Computed values

* Al₃IrLa (I4mm, #107): GGA-PBEsol D(E) averaged from about 0.2 eV below to about 0.2 eV above EF 0.618 states/eV per atom, Hill shear modulus 36.92 GPa, Hill-averaged Young's modulus 98.46 GPa, second-order elastic constant C11 145.5 GPa, second-order elastic constant C12 56.80 GPa, second-order elastic constant C13 81.03 GPa
* La2PtSn2 (C2/m), (010) surface, 9.3 Å film: HSE (remark: doubtful: it includes the strain energy of another functional's geometry) γ_surf 1.21 J m-2
* Hf5Ge3 (P63/mcm): r²SCAN F_vib(50 K) 27 meV/atom, F_vib(100 K) 23 meV/atom, F_vib(200 K) 2 meV/atom, F_vib(298 K) -30 meV/atom, F_vib(600 K) -172 meV/atom, F_vib(1000 K) -420 meV/atom
* Zn2ZrN2 (P-3m1): HISS computed band gap 0.00 eV
* AlInCu₂Se₃S (P1, #1), 300 K: r²SCAN cubic anharmonic force as a percentage of the harmonic force at classical thermal displacements 22, percentage contribution of four-phonon processes to the scattering of heat-carrying phonons 14, coherence contribution to lattice thermal conductivity in percent 2
* AgIn(Se₀.₆₂₅S₀.₃₇₅)₂ (I4̄2d, #122), random mixed crystal: HSE computed band gap 1.13 eV
* MgMn₂B₂O₆ (R3̄, #148): r²SCAN+U me* 0.51 m_0
* Bi₃SbO₇ (P1̄, #2), point defect Sn(Bi), on the 2i (0.26, 0.54, 0.37) site: HSE E(+1/−1) - E_VBM 1.58 eV, E_CBM - E(+1/−1) 1.95 eV
* Sn₆Au₂Ir (Immm, #71): r²SCAN N_5d(EF) of Ir in states/(eV·Ir atom) 0.51, N_5d(EF) of Au in states/(eV·Au atom) 0.12, N_5s(EF) of Sn in states/(eV·Sn atom) 0.13, N_5p(EF) of Sn in states/(eV·Sn atom) 0.35
* InAl7N8 (Pm), P substituting for N (site 2 of 8), 1 in 16: HSE (remark: doubtful: it includes the strain energy of another functional's geometry) substitutional energy 3.14 eV
* yttrium orthosilicate (101̄) [C2/c] on top of InGaSb₂(100) [P4̄m2] [zincblende (110)], coincidence cell 2: r²SCAN+rVV10 with HSE06 band edges VBO (Y₂SiO₅ relative to InGaSb₂) -3.46 eV, CBO (Y₂SiO₅ relative to InGaSb₂) 2.99 eV
* IrCu₃La₆Sr₂O₁₆ (C2/m, #12): r²SCAN Ir magnetic moment 0.50 μ_B